Computed values

According to r2SCAN+D3(BJ), ordered Ga0.625Al0.375Se0.625S0.375 [P3m1, No. 156] (under an applied pressure of 3 GPa) has a relative volume change of -7.110 %.